Simulation summary

At the PBEsol+D3 level, Ca₃Se₂Te (space group P-3m1) shows a unit cell volume of 160.0 Å³, a number of atoms in the cell of 6 and a volume per atom of 26.67 Å³.
According to r²SCAN, Sb2Te3 (space group Pbcn) has a unit-cell volume (20 atoms) of 716.2 Å³.
At the SevenNet-0 (machine-learned potential) level, TaBa₂ScO₆ (space group P4/mmm) shows a unit cell volume of 144.3 Å³, a number of atoms in the cell of 10 and a volume per atom of 14.43 Å³.
At the PBEsol level, HfBeSi (space group P6₃/mmc) shows a unit cell volume (6 atoms) of 82.83 Å³.